{"formula": "Bi2SeS2", "sg": "R-3m, no. 166", "case": "temperature: 900, bands: hse06, carriers: holes, doping: 19", "xc": "AMSET without the carriers' screening of phonons (r²SCAN's bands fitted to HSE06's, with spin-orbit coupling)", "thermoelectric power from AMSET for 10¹⁹ holes/cm³ at 900 K [uV/K]": 376}
{"formula": "K2O2Cl", "sg": "I4/mmm, no. 139", "xc": "HSE06", "computed smallest valence-to-conduction band separation at the same k-point [eV]": 2.53}